Computed values

At the r2SCAN meta-GGA level, PuP2ClO8 in C2/m, #12 shows an energy above hull of 134 meV/atom, a cohesive energy of 5.00 eV/atom, a states at Fermi level of 0.08 per eV per atom, an unenhanced Sommerfeld coefficient of 2.3 mJ/(mol K²), a density of 3.69 g/cm³ and a formation energy with spin-orbit coupling of -2.177 eV/atom.
According to r²SCAN+rVV10, Ba2ZnAsN in P21/m has a vibrational entropy (50 K) of 27.5 J/(mol K), a vibrational entropy (100 K) of 74.5 J/(mol K), a vibrational entropy (200 K) of 142.5 J/(mol K), a vibrational entropy (298 K) of 187.5 J/(mol K), a vibrational entropy (600 K) of 271.5 J/(mol K) and a vibrational entropy (1000 K) of 334.5 J/(mol K).
At the r²SCAN+rVV10 level, a-(SnO2)0.65(ZnO)0.22(WO3)0.13 (remark: a learned potential made the glass) shows a vibrational entropy at 300 K of 2.45 k_B per atom and a zero-point energy of 68.5 meV/atom.
At the r2SCAN meta-GGA level, ordered LaHf0.5Zr0.5P2 in P2/m, #10 shows an energy above hull of 31 meV/atom, a cohesive energy of 5.81 eV/atom, a states at Fermi level of 0.38 per eV per atom, an unenhanced Sommerfeld coefficient of 3.56 mJ/(mol K²), a density of 6.26 g/cm³ and a formation energy with spin-orbit coupling of -1.630 eV/atom.
According to r2SCAN meta-GGA, LaMg2Ni in Cmcm, #63 has an energy above hull of 0.0 meV/atom, a cohesive energy of 3.21 eV/atom, a states at Fermi level of 0.61 per eV per atom, an unenhanced Sommerfeld coefficient of 5.76 mJ/(mol K²) and a density of 4.58 g/cm³.
At the r²SCAN+U level, Fe-langasite Sr3Fe3NbSi2O14 shows an isochoric heat capacity (50 K) of 85 J/(mol K), an isochoric heat capacity (100 K) of 198 J/(mol K), an isochoric heat capacity (200 K) of 338 J/(mol K), an isochoric heat capacity (298 K) of 423 J/(mol K), an isochoric heat capacity (600 K) of 522 J/(mol K) and an isochoric heat capacity (1000 K) of 554 J/(mol K).
According to r²SCAN+rVV10, harmonic, at constant volume, Sc2AsTe in P63/mmc has a harmonic heat capacity at 298 K by r2SCAN of 93.6 J/(mol K).
According to r²SCAN+U, Sr3Mn2O7 in I4/mmm has a vibrational entropy (50 K) of 10 J/(mol K), a vibrational entropy (100 K) of 53 J/(mol K), a vibrational entropy (200 K) of 155 J/(mol K), a vibrational entropy (298 K) of 244 J/(mol K), a vibrational entropy (600 K) of 428 J/(mol K) and a vibrational entropy (1000 K) of 576 J/(mol K).
At the r2SCAN meta-GGA level, Ba2SrGe6 in Immm, #71 shows an energy above hull of 85 meV/atom, a cohesive energy of 3.76 eV/atom, a states at Fermi level of 0.29 per eV per atom, an unenhanced Sommerfeld coefficient of 6.12 mJ/(mol K²) and a density of 4.81 g/cm³.
At the r2SCAN meta-GGA level, Pt9Ga2Sb in P4/mmm, #123 shows an energy above hull of 28 meV/atom, a cohesive energy of 5.33 eV/atom, a states at Fermi level of 0.44 per eV per atom, an unenhanced Sommerfeld coefficient of 12.6 mJ/(mol K²), a density of 18.03 g/cm³ and a formation energy with spin-orbit coupling of -0.346 eV/atom.
At the r2SCAN meta-GGA level, IrPd2Sb6 in P-31m, #162 shows an energy above hull of 107 meV/atom, a cohesive energy of 3.68 eV/atom, a states at Fermi level of 0.40 per eV per atom, an unenhanced Sommerfeld coefficient of 8.46 mJ/(mol K²), a density of 8.91 g/cm³ and a formation energy with spin-orbit coupling of -0.278 eV/atom.
According to GGA-PBEsol, ordered Ga0.5Al0.5P0.5As0.5 in R3m, #160 has a lowest optical phonon at the zone centre (negative if imaginary) of 71.57 cm⁻¹, a mean linear thermal expansion coefficient at 300 K of 4.767 10⁻⁶/K, a thermal expansion coefficient across the c axis at 300 K of 4.932 10⁻⁶/K, a thermal expansion coefficient along the c axis at 300 K of 4.436 10⁻⁶/K, a mean Grüneisen parameter at 300 K of 0.652 and a heat capacity at constant pressure at 300 K of 44.06 J/(mol K).
According to PBEsol+DMFT, Co3Al2Si in P4/mmm, #123 has an electronic heat capacity coefficient γ of 22.068 mJ/(mol K²).
According to PBEsol+DMFT, Co2Ag2GaSb in P-6m2, #187 has an electronic heat capacity coefficient γ of 18.828 mJ/(mol K²).
At the r2SCAN meta-GGA level, ZrTa3C4 in Pm-3m, #221 shows an energy above hull of 25 meV/atom, a cohesive energy of 8.27 eV/atom, a states at Fermi level of 0.28 per eV per atom, an unenhanced Sommerfeld coefficient of 5.28 mJ/(mol K²), a density of 12.29 g/cm³ and a formation energy with spin-orbit coupling of -0.761 eV/atom.
According to r2SCAN meta-GGA, TiCoPdSn in I-4m2 has an energy above hull of 94 meV/atom, a cohesive energy of 4.60 eV/atom, a states at Fermi level of 0.39 per eV per atom, an unenhanced Sommerfeld coefficient of 3.72 mJ/(mol K²), a density of 8.94 g/cm³ and a formation energy with spin-orbit coupling of -0.406 eV/atom.